Simulation summary

crystal	symmetry	method	remark	result
AuCu2Al	P2_1/m	PET-OMAD-S (machine-learned potential)	-	cell volume V 108.9 Å³; number of atoms in the cell 8
RbKSe	Pnma	mBEEF	-	cell volume V 444.0 Å³; number of atoms in the cell 12; volume per atom 37.00 Å³
ScSbSe3	R3m	vdW-DF-cx	-	cell volume V (hexagonal axes) 373.6 Å³; number of atoms in the cell 15
Cd3HgSe4	P-43m	optB86b-vdW	-	cell volume V (8 atoms) 233.9 Å³; volume per atom 29.24 Å³
L12 TiNi3	Pm-3m	DFT-r2SCAN	-	cell volume V (Z = 1) 45.56 Å³
BeSiN2	Pca21	DFT-r2SCAN	-	cell volume V 138.1 Å³; number of formula units Z 4
Fe3Co4Pd3	P3m1	MACE-MPA-0 (machine-learned potential)	-	cell volume V (10 atoms) 128.8 Å³
PbSi5C3Ge3	P3m1	PET-OMat-S (machine-learned potential)	-	cell volume V (12 atoms) 206.1 Å³; volume per atom 17.17 Å³
Ra2SO	Imm2	HISS	-	cell volume V (Z = 4) 473.7 Å³; volume per atom 29.61 Å³
Cu2TlAlSe4	I-42m	DFT-PBEsol	-	cell volume V (Z = 2) 370.8 Å³; volume per atom 23.18 Å³
CrZrCN	R3m	rSCAN	not the ground state	cell volume V (hexagonal axes) 130.4 Å³; number of atoms in the cell 12; volume per atom 10.87 Å³
Ba2LuO5	P1	DFT-r2SCAN	-	cell volume V 543.4 Å³; number of atoms in the cell 32
Ba3ScTa2O9	P-3m1	DFT-r2SCAN	-	cell volume V 208.5 Å³; number of atoms in the cell 15; volume per atom 13.90 Å³
V5Cu	P2/m	vdW-DF2	-	cell volume V (6 atoms) 83.43 Å³
ZnSiAsP	I2_12_12_1	DFT-r2SCAN	-	cell volume V (Z = 4) 322.1 Å³; volume per atom 20.13 Å³
PtSn4	Ccce	AM05	-	cell volume V 466.6 Å³; number of atoms in the cell 20
Sc4Fe7Ge6	Im-3m	DFT-PBE	-	cell volume V 499.1 Å³; number of atoms in the cell 34
Li2HI	P4/mmm	PET-OMAD-S (machine-learned potential)	-	cell volume V (4 atoms) 80.10 Å³
Pt3Ag	P-6m2	WC	-	cell volume V (Z = 1) 61.96 Å³
Ba3BeN2O	P4/mmm	DFT-PBEsol	-	cell volume V (Z = 1) 141.5 Å³; volume per atom 20.22 Å³
L12 CrPt3	-	HSE12s	-	cell volume V (Z = 1) 59.34 Å³; volume per atom 14.83 Å³
Ga5P2As2Sb	C2	DFT-r2SCAN	-	cell volume V 455.0 Å³; number of atoms in the cell 20
YCu4Ga2	I4/mmm	DFT-PBEsol	-	cell volume V 201.8 Å³; number of formula units Z 2; volume per atom 14.42 Å³
BaAuZnGa2	I-4m2	rMS-RPBEl	-	cell volume V 226.6 Å³; number of atoms in the cell 10; volume per atom 22.66 Å³